Calculated properties

According to r2SCAN meta-GGA, Ni9SbAs2 in P4/mmm, no. 123 has a density of states at the Fermi energy of 0.82 per eV per atom.
According to r2SCAN meta-GGA, Zn2Pd8Fe in Immm, no. 71 has a density of states at the Fermi energy of 0.52 per eV per atom.